First-principles data

With DFT (r2SCAN), we obtain for Ru-99 Mossbauer data on lithium protactinium ruthenium oxide (Li2PaRuO6) (#148) a δIS (Ru, rel. to Ru metal) of 0.06 mm/s, a quadrupolar coupling constant at the Ru nucleus of -0.03 mm/s, a main component Vzz of the EFG tensor at Ru of -0.34 ×10²¹ V/m² and a quadrupole asymmetry parameter for ruthenium of 0.69.